DFT results

Q: What does r2SCAN with spin–orbit coupling give for Ag3CrTi3S8 (space group R-3m)?
A: The local orbital moment on Ti for spin quantisation along the c axis is -0.008 μ_B and the orbital magnetic moment of titanium with spins along the a axis is -0.010 μ_B.

Q: What does r2SCAN with spin–orbit coupling give for Ni$_{2}$PdPt (space group #123)?
A: The local orbital moment on Ni for spin quantisation along the c axis is 0.067 μ_B.